Simulation summary

| Formula | Space group | Method | Result |
|---|---|---|---|
| Ge4C | C2/m, no. 12 | DFT-r2SCAN | volume of the unit cell 360.1 Å³; number of atoms in the cell 20 |
| ZrRuAl | P-62m, no. 189 | optB86b-vdW | conventional cell volume 152.3 Å³; number of atoms in the cell 9; volume per atom 16.92 Å³ |
| In2GaAlSb4 | Pmm2, no. 25 | PET-OMat-S (machine-learned potential) | unit cell volume 265.7 Å³; number of formula units Z 1 |
| SnVN2F2 | Pm, no. 6 | DFT-PBEsol | unit cell volume (6 atoms) 73.83 Å³; volume per atom 12.31 Å³ |